Simulation summary

When trigonal LaNpO$_{2}$S (space group P3m1, No. 156) is calculated with r2SCAN, the energy above the hull (EAH) is 5 meV per atom, the atomization energy per atom is 6.69 eV per atom, the volumetric mass density is 7.68 g/cc and the formation energy per atom including spin-orbit coupling is -3.266 eV per atom.
When orthorhombic Ti$_{2}$NbSi$_{6}$ (space group C222, No. 21) is calculated with r2SCAN, the average volume per atom is 14.2 Å³ per atom.
When tetragonal Co$_{3}$Al$_{2}$ (space group P4/mmm, No. 123) is calculated with r2SCAN (remark: doubtful), the DOS near E$_{F}$ (about ±0.2 eV) is 0.497 states/eV per atom and the DOS spin polarization near E$_{F}$ is -37.20 %.
When Mg on Na's site in Na3AsS3 (space group P213) (site 4a at 0.82 0.82 0.82) is calculated with r²SCAN with HSE06 band edges (remark: further charges may be stable), the charge-state transition level (1−/1+) referenced to the VBM is 2.35 eV and the charge-state transition level (1−/1+) under the CBM is 1.08 eV.
We ran r2SCAN on trigonal YbZn$_{2}$P$_{2}$ (space group P$\bar{3}$m1, No. 164) and found that its DOS(E$_{F}$) is 0.15 per eV per atom.
When the 99Ru Mössbauer spectrum of monoclinic CoRuAs$_{6}$ (space group C2/m, No. 12) is calculated with r2SCAN, the Ru Mössbauer shift δ (w.r.t. Ru metal) is -0.33 mm/s, the nuclear quadrupole coupling constant of ruthenium is 0.55 mm/s, the ruthenium electric field gradient (V$_{zz}$) is 7.13 ×10²¹ V/m² and the asymmetry parameter of the electric field gradient at Ru is 0.25.
We ran r²SCAN with spin–orbit coupling on tetragonal Ti$_{2}$Co$_{2}$Ag (space group P4/mbm, No. 127) and found that its magneto-crystalline anisotropy energy density K$_{MCA}$ is 0.21 MJ/m³ and its magnetocrystalline anisotropy energy is 0.046 meV per magnetic atom.
We ran the Boltzmann equation for a metal (r²SCAN, scaled by Ziman's formula, with PBEsol's spin-orbit correction) on Mg7Tl2 (space group P-31m) and found that its electrical resistivity due to phonon scattering at 77 K in the Ziman approximation, using r2SCAN with any correction for spin-orbit interaction is 3.05 micro-ohm cm.
We ran r²SCAN+rVV10 on rhombohedral Cu$_{3}$TaTe$_{3}$Se (space group R3m, No. 160) and found that its average vibrational frequency of the copper atoms is 137 cm-1, its average vibrational frequency of the tantalum atoms is 150 cm-1, its average vibrational frequency of the tellurium atoms is 125 cm-1 and its average vibrational frequency of the selenium atoms is 163 cm-1.
When Be2Sn2As3P (space group C2) is calculated with r²SCAN shifted to the HSE06 gap, the calculated blueshift of the absorption onset from the bandgap is 0.58 eV, the direct absorption onset at α = 10 μm⁻¹ is 2.49 eV, the direct optical absorption coefficient α at λ = 589 nm is 2.5 per μm and the ideal solar conversion efficiency of a 0.5 micron thick PV cell without phonon-assisted absorption is 15.7 %.
When orthorhombic YAgO$_{2}$ (space group Pnma, No. 62) is calculated with HSE06, the calculated band gap is 2.94 eV.
We ran r2SCAN on filled skutterudite NpFe$_{4}$P$_{12}$ and found that its energy above the hull (EAH) is 0.0 meV per atom, its atomization energy per atom is 4.31 eV per atom, its volumetric mass density is 5.95 g/cc and its formation energy per atom including spin-orbit coupling is -0.562 eV per atom.